HfCaN₂ [I4₁/amd, No. 141] | PET-OMAD-S (machine-learned potential) | unit-cell volume: 201.5 Å³ | number of atoms in the cell: 16 | volume per atom: 12.60 Å³
Ba₂H₂AtCl [P4mm, No. 99] | SCAN+rVV10 | unit-cell volume: 165.8 Å³ | number of atoms in the cell: 6
Bi₂Ba₈O₁₁ [P2₁/c, No. 14] | r2SCAN | unit-cell volume (42 atoms): 849.2 Å³
Pd₄SiAs [Pnma, No. 62] | r2SCAN | unit-cell volume: 357.4 Å³ | number of formula units Z: 4 | volume per atom: 14.89 Å³
AgZrGe [P4/nmm, No. 129] | N12 | unit-cell volume: 107.4 Å³ | number of formula units Z: 2
YSc₄N₅ [R3̄m, No. 166] | MACE-MPA-0 (machine-learned potential) | unit-cell volume (hexagonal axes, Z = 3): 365.6 Å³
HgInAlTe4 [I-4] | PET-MAD-S 1.6 (machine-learned potential) | unit-cell volume (14 atoms): 488.0 Å³
Na2ZnSiSe4 [I-42m] | PBEsol+D4 | unit-cell volume: 340.2 Å³ | number of formula units Z: 2
MnAg₂F₆ [P4₂/mnm, No. 136] | r2SCAN+U | unit-cell volume (Z = 2): 262.8 Å³
Lu₅Sr₂As₅ [I4/mmm, No. 139] | r2SCAN+rVV10 | unit-cell volume (24 atoms): 661.7 Å³
B2 ScMg | r2SCAN-L | unit-cell volume: 45.57 Å³ | number of formula units Z: 1
Sn2GeSi [Cm] | PBEsol | unit-cell volume: 175.1 Å³ | number of atoms in the cell: 8 | volume per atom: 21.89 Å³
Cs2RbSr2Cl7 [I4/mmm] | r2SCAN+rVV10 | unit-cell volume: 881.8 Å³ | number of atoms in the cell: 24
Nb [Fd-3m] | r2SCAN | unit-cell volume (24 atoms): 448.7 Å³ | volume per atom: 18.70 Å³
AlTaY [P4/nmm, No. 129] | MACE-MPA-0 (machine-learned potential) | unit-cell volume: 134.2 Å³ | number of atoms in the cell: 6 | volume per atom: 22.37 Å³
Co₄Si₃ [P2₁/m, No. 11] | r2SCAN | unit-cell volume: 292.6 Å³ | number of atoms in the cell: 28
SnZnCu₂S₄ [I4̄2m, No. 121] | LDA | unit-cell volume (16 atoms): 300.6 Å³ | volume per atom: 18.79 Å³
Hf₂N [I4₁/amd, No. 141] | MS-PBEl | unit-cell volume (Z = 4): 184.9 Å³ | volume per atom: 15.41 Å³
CsRbO₆ [Cmmm, No. 65] | AM05 | unit-cell volume: 319.7 Å³ | number of formula units Z: 2 | volume per atom: 19.98 Å³
Fe5GaAl4 [P4/mmm] | MACE-MPA-0 (machine-learned potential) | unit-cell volume (10 atoms): 118.5 Å³
SnBa₅S₆ [C2/m, No. 12] | r2SCAN | unit-cell volume: 761.8 Å³ | number of formula units Z: 2
HfLu₃N₄ [Cmmm, No. 65] | PET-OMat-S (machine-learned potential) | unit-cell volume: 205.3 Å³ | number of formula units Z: 2
CuNiPtFe [I4̄m2, No. 119] | r2SCAN | unit-cell volume: 99.79 Å³ | number of atoms in the cell: 8 | volume per atom: 12.47 Å³
YAuSe2 [Pmn21] | r2SCAN+rVV10 | unit-cell volume (Z = 2): 199.4 Å³
tetragonal Ta₂Bi₂SrO₉ | PBEsol | unit-cell volume (Z = 2): 373.9 Å³
PbCd₃Se₄ [Pm3̄m, No. 221] | PBEsol | unit-cell volume: 190.7 Å³ | number of atoms in the cell: 8
LiMnO2 [R3m] | MACE-MPA-0 (machine-learned potential) (remark: not the ground state) | unit-cell volume (hexagonal axes): 120.1 Å³ | number of formula units Z: 3
ZrWS5 [P1] | r2SCAN+rVV10 | unit-cell volume: 1419 Å³ | number of atoms in the cell: 70 | volume per atom: 20.27 Å³
Mo₂WTaP₄ [Amm2, No. 38] | PBEsol | unit-cell volume: 231.7 Å³ | number of formula units Z: 2 | volume per atom: 14.48 Å³
MoZr₃N₆ [P4₂/nnm, No. 134] | r2SCAN | unit-cell volume (Z = 2): 274.8 Å³
BeAl2O4 [P-3m1] | r2SCAN | unit-cell volume (14 atoms): 114.5 Å³
Cu₈Ni [I4/mmm, No. 139] | SOGGA | unit-cell volume (18 atoms): 199.7 Å³